First-principles data

Hf₃TiV₈ intermetallic (space group Cm) by r²SCAN => mass density 8.43 g/cm³